Task: estimate the hybrid DFT (HSE06) result for BaAgNpO5 (space group No. 15).
Answer: theoretical least direct gap 2.43 eV, theoretical band gap with spin-orbit coupling 2.09 eV and theoretical least direct gap with spin-orbit coupling 2.16 eV

Q: What does hybrid DFT (HSE06) give for SrPb3O4 (space group No. 107)?
A: The theoretical band gap is 2.77 eV.